DFT results

According to r2SCAN meta-GGA, Hg$_{3}$Mn$_{3}$Se$_{2}$Te$_{4}$ [P3m1] (remark: another spin order may be lower) has a magnetic moment of 14.97 μB/formula unit. According to DFT (PBEsol), CePd₂Al₃In₅ [Cm] (remark: another spin order may be lower) has a net moment of 1.0 μB/formula unit. According to r2SCAN meta-GGA, NaCuF$_{4}$ [I4/mcm] has a magnetic moment of 0.00 μB per formula unit. According to r2SCAN+rVV10, Sn$_{2}$GeAs$_{4}$ [P-42c] has a total spin moment per formula unit of 0.00 μB.